Computed values

Task: estimate the DFT-PBEsol result for Ba₆Se₈Zr [Fm3̄m, #225].
Answer: directionally averaged hole effective mass (harmonic mean) 0.622 m₀, G_VRH 21.57 GPa, VRH Young's modulus 54.45 GPa, elastic stiffness constant C11 83.38 GPa and elastic stiffness constant C12 15.52 GPa

Q: What does MACE-MPA-0 (machine-learned potential) give for CoNi₃Pt₂Si₆ [P4mm, #99]?
A: The mean atomic volume is 12.7 Å³ per atom.

Task: estimate the DFT-r2SCAN result for LaRu2Ga3 [Cmcm].
Answer: average volume of lanthanum atoms by Bader partitioning 22.7 Å³, average volume of ruthenium atoms by Bader partitioning 19.7 Å³ and average volume of gallium atoms by Bader partitioning 15.9 Å³

Q: What does LAK give for NbI5 [P-1]?
A: The calculated smallest valence-to-conduction band separation at the same k-point is 1.13 eV.

Task: estimate the DFT-r2SCAN result for PRhV [P6̄2m, #189].
Answer: formation enthalpy -0.88 eV/atom

Q: What does r2SCAN+rVV10 with HSE06 band edges give for S on W's site in W2SeS3 [Pm] (site 1b at 0.49 0.5 1.0, in the growth that favours it most)?
A: The defect formation energy at the valence band maximum (q = +1) is 4.37 eV, the defect formation energy at the valence band maximum (q = 0) is 4.23 eV, the defect formation energy at the valence band maximum (q = -1) is 5.00 eV, the defect formation energy at the valence band maximum (q = -2) is 6.25 eV and the defect formation energy at the valence band maximum (q = -3) is 8.26 eV.

Task: estimate the DFT-HSE06 result for (H₃O)₂SO₄·6H₂O [Cc, #9].
Answer: calculated smallest valence-to-conduction band separation at the same k-point 7.20 eV and calculated E_g (with SOC) 7.15 eV

Q: What does DFT-r2SCAN give for IrLaSr [P2₁/m, #11]?
A: The abs(C_Q) for La is 18.3 MHz and the maximum lanthanum nuclear quadrupole resonance (NQR) frequency is 3.91 MHz.

Task: estimate the DFT-r2SCAN result for AlHgSc [P6₃/mmc, #194].
Answer: crystallographic density D_x 7.69 g/cm³, cohesive energy 3.12 eV/atom and N(E_F) 0.48 per eV per atom

Q: What does HSE06 with spin-orbit coupling, on the junction's k-mesh give for CdInPS [R3m, #160] (donors: 5, acceptors: 5, bias: 0.3)?
A: The calculated band gap of the junction material with spin-orbit coupling is 1.54 eV.

Q: What does MS-B86bl give for ordered Al₀.₂₅In₀.₇₅P₀.₂₅Sb₀.₆₂₅As₀.₁₂₅ [Cm, #8]?
A: The calculated band gap E_g is 0.16 eV.

Task: estimate the DFT-r2SCAN result for AlMn₃Ta₂ [P6₃/mmc, #194].
Answer: shear modulus of elasticity 122 GPa, elastic modulus 282 GPa, Poisson ratio (ν) 0.16, crystallographic density D_x 10.7 g/cm³, hydrostatic bulk modulus 137 GPa and universal anisotropy factor A_U 0.02

Task: estimate the DFT-r2SCAN result for NbV2Pt8 [C2/m].
Answer: DOS(E_F) 0.79 per eV per atom

Task: estimate the DFT-r2SCAN result for the (111) face of BHfRh₃ [Pm3̄m, #221].
Answer: specific surface energy 2.24 J/m^2

Q: What does r2SCAN shifted to the HSE06 gap give for RbMgHF2 [P4/mmm]?
A: The direct optical absorption onset E_onset at 1 μm⁻¹ is 7.03 eV, the calculated absorption edge offset above E_g is 0.11 eV, the direct optical absorption onset E_onset at 10 μm⁻¹ is 7.27 eV, the coefficient of direct absorption for 589 nm light is 0.00 per μm and the maximum theoretical PV efficiency for a 0.5-micrometer-thick absorber (direct absorption only) is 0.0 %.

Q: What does DFT-r2SCAN give for Sn₄Sr₃ [Immm, #71]?
A: The N_4d(E_F) of Sr in states/(eV·Sr atom) is 0.37, the N_5s(E_F) of Sn in states/(eV·Sn atom) is 0.071 and the N_5p(E_F) of Sn in states/(eV·Sn atom) is 0.34.

Task: estimate the r2SCAN with spin–orbit coupling result for electrons in Mg2TeO5 [C2/c].
Answer: (PF/τ)_max (300 K) 2.8 ×10¹⁰ W/(m K² s), (PF/τ)_max (600 K) 7.4 ×10¹⁰ W/(m K² s) and (PF/τ)_max (900 K) 13 ×10¹⁰ W/(m K² s)

Task: estimate the r2SCAN+rVV10 result for C₁₄H₁₂CoN₂O₁₀ [P1̄, #2] (at 2 GPa).
Answer: lattice parameter along the a axis 4.801 Å, unit-cell edge length b 6.219 Å, unit-cell edge length c 11.78 Å, crystallographic density D_x 2.169 g/cm³, average nearest-neighbor distance 1.169 Å and shortest Co–X distance (X in the first shell) 2.065 Å

Task: estimate the r2SCAN+rVV10 result for a film of orthorhombic ZnCl₂(010) on orthorhombic InI(001), coincidence cell 2.
Answer: work per unit area to separate the interface into two free surfaces 0.382 J/m^2, closest atomic contact across the interface 2.59 Å and interfacial dipole shift 1.12 eV

Q: What does DFT-r2SCAN give for HfTi₂W [F4̄3m, #216]?
A: The maximum local moment m_max is 1.04 μB, the μ_0M is 0.25 T and the absolute spin polarisation at the Fermi level is 28 %.

Q: What does DFT-r2SCAN give for Ba₅N₅P [C2/m, #12]?
A: The N_5d(E_F) of Ba in states/(eV·Ba atom) is 0.082, the N_3p(E_F) of P in states/(eV·P atom) is 0.002 and the N_2p(E_F) of N in states/(eV·N atom) is 0.30.

Task: estimate the HSE06 with spin–orbit coupling result for p-type transport in BiCuLa₂S₅ [Pnma, #62].
Answer: (PF/τ)_max (300 K) 8.1 ×10¹⁰ W/(m K² s), (PF/τ)_max (600 K) 15 ×10¹⁰ W/(m K² s) and (PF/τ)_max (900 K) 18 ×10¹⁰ W/(m K² s)

Task: estimate the r2SCAN with HSE06 band edges result for a F-site vacancy in B₃FMg₅O₉ [Pnma, #62] (growth conditions giving the lowest defect formation energy).
Answer: formation energy with the Fermi level at midgap 0.92 eV

Q: What does r2SCAN with HSE06 band edges give for a C dopant on an O site in B₆O₁₃Zn₄ [I4̄3m, #217] (crystallographic site 2a located at 0, 0, 0)?
A: The no. of unpaired e⁻ (charge +4) is 0.00, the no. of unpaired e⁻ (charge +3) is 1, the no. of unpaired e⁻ (charge +2) is 0.00, the no. of unpaired e⁻ (charge 0) is 2, the no. of unpaired e⁻ (charge -1) is 1 and the no. of unpaired e⁻ (charge -2) is 0.00.